formula, space group, experiment, theory, result
LaCu2Si2, No. 139, "Sommerfeld coefficient 4 mJ/(mol K²) (ThCr2Si2 type, approximate)", r²SCAN, energy above hull 0.0 meV/atom; cohesive energy 4.83 eV/atom; states at Fermi level 0.28 per eV per atom; unenhanced Sommerfeld coefficient 3.30 mJ/(mol K²); density 6.28 g/cm³
Sc6CoIr5, No. 65, -, r²SCAN, energy above hull 0.0 meV/atom; cohesive energy 6.38 eV/atom; states at Fermi level 0.19 per eV per atom; unenhanced Sommerfeld coefficient 5.5 mJ/(mol K²); density 10.86 g/cm³; formation energy with spin-orbit coupling -0.990 eV/atom
Ca2Ga3Al, No. 8, -, r²SCAN, energy above hull 17 meV/atom; cohesive energy 3.24 eV/atom; states at Fermi level 0.26 per eV per atom; unenhanced Sommerfeld coefficient 3.72 mJ/(mol K²); density 4.11 g/cm³
ScPt4Zn3, No. 139, -, r²SCAN, energy above hull 0.0 meV/atom; cohesive energy 4.75 eV/atom; states at Fermi level 0.24 per eV per atom; unenhanced Sommerfeld coefficient 4.48 mJ/(mol K²); density 14.26 g/cm³; formation energy with spin-orbit coupling -0.822 eV/atom
Ti2MnFeRh2Al2, No. 115, -, r²SCAN, energy above hull 28 meV/atom; cohesive energy 5.10 eV/atom; states at Fermi level 0.05 per eV per atom; unenhanced Sommerfeld coefficient 0.96 mJ/(mol K²); density 7.27 g/cm³
Ba2Pt6SiP, R-3m, -, r²SCAN, energy above hull 15 meV/atom; cohesive energy 5.52 eV/atom; states at Fermi level 0.37 per eV per atom; unenhanced Sommerfeld coefficient 8.7 mJ/(mol K²); density 12.18 g/cm³; formation energy with spin-orbit coupling -0.852 eV/atom
HfNiPtGa, No. 216, -, r²SCAN, energy above hull 114 meV/atom; cohesive energy 5.61 eV/atom; states at Fermi level 0.57 per eV per atom; unenhanced Sommerfeld coefficient 5.40 mJ/(mol K²); density 13.68 g/cm³; formation energy with spin-orbit coupling -0.724 eV/atom
V2GaC, No. 160, V2GaC (P63/mmc): density 6.39 g/cm³ (theoretical density from lattice parameters), r²SCAN, energy above hull 15 meV/atom; cohesive energy 5.52 eV/atom; states at Fermi level 0.56 per eV per atom; unenhanced Sommerfeld coefficient 5.28 mJ/(mol K²); density 6.49 g/cm³
CoZnGe, No. 129, -, r²SCAN, energy above hull 37 meV/atom; cohesive energy 3.40 eV/atom; states at Fermi level 0.43 per eV per atom; unenhanced Sommerfeld coefficient 3.06 mJ/(mol K²); density 7.96 g/cm³
La2Zn2Si, No. 12, -, r²SCAN, energy above hull 46 meV/atom; cohesive energy 3.63 eV/atom; states at Fermi level 0.73 per eV per atom; unenhanced Sommerfeld coefficient 8.60 mJ/(mol K²); density 5.91 g/cm³
Hf2NbFe5B2, No. 127, -, r²SCAN, energy above hull 194 meV/atom; cohesive energy 5.74 eV/atom; states at Fermi level 0.19 per eV per atom; unenhanced Sommerfeld coefficient 4.5 mJ/(mol K²); density 10.58 g/cm³; formation energy with spin-orbit coupling -0.258 eV/atom
Ti6ZnBi, No. 187, -, r²SCAN, energy above hull 57 meV/atom; cohesive energy 4.09 eV/atom; states at Fermi level 0.60 per eV per atom; unenhanced Sommerfeld coefficient 11.36 mJ/(mol K²); density 6.61 g/cm³; formation energy with spin-orbit coupling -0.089 eV/atom